Simulation summary

HSE06 gives WSiGe (space group P3212) a unit cell volume (9 atoms) of 126.8 Å³.
r²SCAN predicts that Mn3ZnC (space group Pm-3m) has a unit cell volume (5 atoms) of 62.60 Å³ and a volume per atom of 12.52 Å³.
PET-OMat-S (machine-learned potential) gives Nb5Cr2 (space group R-3m) a unit cell volume (hexagonal axes, Z = 3) of 344.8 Å³.
vdW-DF-cx predicts that Mg2InAsN4 (space group Pmn2_1) has a unit cell volume (Z = 2) of 212.8 Å³.
r²SCAN+rVV10 predicts that Ge9As2Te9 (space group R3m) has a unit cell volume (hexagonal axes) of 1651 Å³ and a number of atoms in the cell of 60.
PBEsol gives BaRhCu2 (space group R3m) a unit cell volume (hexagonal axes) of 253.7 Å³ and a number of formula units Z of 3.
PBEsol predicts that MgCdGe2P4 (space group I-4) has a unit cell volume of 352.4 Å³ and a number of atoms in the cell of 16.
r²SCAN+rVV10 gives cyclodecasulfur (S) a unit cell volume (40 atoms) of 1014 Å³.
PBEsol gives KYPt4 (space group R-3m) a unit cell volume (hexagonal axes) of 677.9 Å³ and a number of atoms in the cell of 36.
r²SCAN gives Li4AgO3 (space group Pmmm) a unit cell volume of 78.64 Å³, a number of atoms in the cell of 8 and a volume per atom of 9.830 Å³.
PBEsol gives BeIn2SnAs2P2 (space group C2) a unit cell volume of 377.0 Å³ and a number of atoms in the cell of 16.
LDA predicts that TiV2Ga4 (space group I4/mmm) has a unit cell volume (14 atoms) of 197.9 Å³ and a volume per atom of 14.13 Å³.
r²SCAN predicts that YAg4Si2 (space group Cmmm) has a unit cell volume of 253.1 Å³ and a number of formula units Z of 2.
PBE predicts that Ta2C (space group P-31m) has a unit cell volume (9 atoms) of 125.5 Å³.
rev-vdW-DF2 predicts that CsCeCdSe3 (space group Cmcm) has a unit cell volume (24 atoms) of 786.7 Å³.
r²SCAN gives Al4Si3 (space group Pmma) a unit cell volume of 252.1 Å³ and a number of formula units Z of 2.
r²SCAN gives BaCa3Zr2Ti2O12 (space group R3m) a unit cell volume (hexagonal axes) of 787.4 Å³ and a number of formula units Z of 3.
r²SCAN+rVV10 gives YSc4Sb5 (space group Immm) a unit cell volume (Z = 2) of 521.2 Å³.
PET-OMat-S (machine-learned potential) gives Sr4Te3S (space group Pm-3m) a unit cell volume (8 atoms) of 285.7 Å³.
HSE06 gives KFeO2 (space group Pbca) a unit cell volume (64 atoms) of 1010 Å³.
r²SCAN+U gives TlFeF3 (space group Cmmm) a unit cell volume of 146.2 Å³, a number of formula units Z of 2 and a volume per atom of 14.62 Å³.
PBEsol predicts that MnAuIn (space group I4mm) has a unit cell volume of 103.7 Å³ and a number of formula units Z of 2.
optB88-vdW gives hexagonal WC (space group P-6m2) a unit cell volume (Z = 1) of 21.12 Å³ and a volume per atom of 10.56 Å³.
HSE06 predicts that zinc-blende GaP (space group F-43m) has a unit cell volume (8 atoms) of 163.2 Å³.